Calculated properties

| Crystal | Space group | Case | Functional | Result |
|---|---|---|---|---|
| Cs2Al2O9As2 | P-1, No. 2 | at 300 K | DFT-r2SCAN | median speed of heat-carrying phonons 1.9 km/s; median phonon scattering time for heat-carrying modes 3.1 ps |
| AlSe | P63mc, No. 186 | at 300 K | r2SCAN+rVV10 | median phonon group velocity (heat-carrying modes, κ_max direction) 2.1 km/s; median relaxation time τ of the heat carriers in the direction of maximum thermal conductivity 37 ps |
| BaAu2GeSe2S2 | C2 | at 300 K | r2SCAN+rVV10 | median phonon group velocity (heat-carrying modes, κ_max direction) 1.1 km/s; median relaxation time τ of the heat carriers in the direction of maximum thermal conductivity 9.6 ps |